First-principles data

PBE gives ordered Na$_{0.5}$Li$_{0.5}$Ge [Imm2] a volume of the unit cell (8 atoms) of 218.6 Å³. r2SCAN gives Ba2WO5 [C2/c] a volume of the unit cell of 525.2 Å³ and a number of atoms in the cell of 32. r2SCAN gives Ca$_{2}$Bi$_{2}$P$_{3}$O$_{12}$Cl [Cm] a volume of the unit cell of 610.4 Å³ and a number of formula units Z of 2. r2SCAN gives Pb$_{2}$InP$_{3}$O$_{11}$ [P2$_{1}$/c] a volume of the unit cell (Z = 4) of 927.5 Å³. PBE predicts that ordered Mg$_{0.5}$Hg$_{1.5}$PbS$_{3}$ [P4/mmm] has a volume of the unit cell of 277.4 Å³ and a number of atoms in the cell of 12. r2SCAN+rVV10 predicts that Rb2TbHoTe4 [P2/m] has a volume of the unit cell of 292.6 Å³ and a number of formula units Z of 1. r2SCAN gives Ir$_{6}$Ti$_{2}$B [Fm$\bar{3}$m] a volume of the unit cell of 492.8 Å³ and a number of formula units Z of 4. PET-OMat-S (machine-learned potential) predicts that MnV$_{2}$Ti [Immm] has a volume of the unit cell (8 atoms) of 107.1 Å³. r2SCAN gives hexagonal LiZnSb [P63mc] a volume of the unit cell (Z = 2) of 121.3 Å³. PET-OMat-S (machine-learned potential) gives RuNb$_{5}$ [Cmmm] a volume of the unit cell (12 atoms) of 209.6 Å³. r2SCAN predicts that Sc2GeTe [R-3m] has a volume of the unit cell (hexagonal axes) of 281.6 Å³ and a number of atoms in the cell of 12. r2SCAN gives CoZrSi [Pnma] a volume of the unit cell of 177.2 Å³ and a number of formula units Z of 4. PBEsol gives HfSi$_{4}$C$_{3}$Ge$_{2}$ [I$\bar{4}$m2] a volume of the unit cell (20 atoms) of 298.3 Å³. PET-OMat-S (machine-learned potential) gives ordered GaP$_{0.75}$Sb$_{0.25}$ [I$\bar{4}$2m] a volume of the unit cell of 366.0 Å³ and a number of atoms in the cell of 16. HSE06 gives cubic perovskite TaKO$_{3}$ a volume of the unit cell (Z = 1) of 63.42 Å³. PET-OMAD-S (machine-learned potential) predicts that PtCd3 [P4/mmm] has a volume of the unit cell (4 atoms) of 74.25 Å³.